We ran HSE06 on arsenic replacing oxygen (As_{O}) in amorphous Hf₀.₁₆₆₇Si₀.₁₆₆₇O₀.₆₆₆₇ (remark: this method missed its lab check; a learned potential made the glass) and found that its SD of vertical charge transition level from E_VBM across defect sites (q: +1 → 0) is 0.38 eV, its SD of vertical charge transition level from E_VBM across defect sites (q: 0 → +1) is 0.28 eV, its SD of vertical charge transition level from E_VBM across defect sites (q: 0 → -1) is 0.37 eV and its SD of vertical charge transition level from E_VBM across defect sites (q: -1 → 0) is 0.67 eV.

We ran HSE06 on silicon replacing niobium (Si_{Nb}) in amorphous Nb₀.₂₈₅₇O₀.₇₁₄₃ (remark: this method missed its lab check; a learned potential made the glass) and found that its SD of vertical charge transition level from E_VBM across defect sites (q: 0 → -1) is 0.36 eV.